DFT results

1. Cs2RbKHf2Mo2N8 (No. 4): DFT-HSE06 cell volume 651.8 Å³, number of atoms in the cell 32
2. SrGe2I6 (No. 12): r2SCAN+rVV10 cell volume 706.1 Å³, number of atoms in the cell 18
3. MnHg3S2Te2 (No. 166): PET-OMat-S (machine-learned potential) cell volume (hexagonal axes, 24 atoms) 575.8 Å³
4. C10H9BrO3 (P21): r2SCAN+rVV10 cell volume (Z = 2) 479.3 Å³, volume per atom 10.42 Å³
5. isokite (CaMgPO4F): TM cell volume (Z = 4) 361.8 Å³
6. Cu2GaAlSe4 (No. 42): DFT-r2SCAN cell volume 693.8 Å³, number of formula units Z 4, volume per atom 21.68 Å³
7. ZrMoTi6S16 (Immm): DFT-r2SCAN cell volume 957.0 Å³, number of atoms in the cell 48, volume per atom 19.94 Å³
8. EuSi(PO4)2 (No. 148): DFT-r2SCAN cell volume (hexagonal axes, Z = 3) 400.0 Å³, volume per atom 11.11 Å³
9. YZrTiNi9 (No. 160): DFT-HSE06 cell volume (hexagonal axes, Z = 3) 468.2 Å³, volume per atom 13.01 Å³
10. Pb4CdSeTe4 (No. 160): PET-OMat-S (machine-learned potential) cell volume (hexagonal axes, Z = 3) 987.5 Å³
11. bcc wolfram: WC cell volume 31.57 Å³, number of atoms in the cell 2, volume per atom 15.78 Å³
12. Ti3Cr2 (No. 166): DFT-r2SCAN cell volume (hexagonal axes, Z = 3) 218.2 Å³, volume per atom 14.54 Å³
13. SrAgGa2Sn (No. 44): DFT-r2SCAN cell volume (Z = 2) 233.0 Å³, volume per atom 23.30 Å³
14. Mg4IrRhGe2 (No. 187): DFT (LDA) cell volume 134.8 Å³, number of atoms in the cell 8
15. Co2Cu (P-3m1): DFT-PBEsol cell volume 32.12 Å³, number of formula units Z 1
16. ordered Zr0.25Hf0.75N (No. 166): DFT-PBE cell volume (hexagonal axes, 24 atoms) 282.8 Å³
17. CdZnSSe (Pmm2): DFT-PBEsol cell volume 187.8 Å³, number of formula units Z 2
18. MnPdPt (Pmm2): DFT-r2SCAN cell volume (24 atoms) 355.7 Å³, volume per atom 14.82 Å³
19. MgPbSn2Te4 (P2/m): DFT-r2SCAN cell volume (8 atoms) 253.3 Å³
20. Lu2Fe2O3Se2 (No. 139): DFT-r2SCAN (remark: doubtful) cell volume 279.7 Å³, number of formula units Z 2, volume per atom 15.54 Å³
21. CaRhSe3 (No. 63): SevenNet-l3i5 (machine-learned potential) cell volume (20 atoms) 433.9 Å³
22. digallium trisulfide (Ga2S3) (No. 167): DFT-PBEsol cell volume (hexagonal axes) 538.6 Å³, number of formula units Z 6
23. Cr3(P2O7)2 (No. 14): r2SCAN+U cell volume (42 atoms) 498.1 Å³, volume per atom 11.86 Å³
24. AgCdInSe3 (Cm): DFT-r2SCAN cell volume 340.3 Å³, number of atoms in the cell 12